Simulation summary

[DFT-r2SCAN] Zr2Fe2In (space group Cmmm): E_f = -0.17 eV atom⁻¹
[r²SCAN+U] TlFeO2 (space group R32): E_f = -1.35 eV atom⁻¹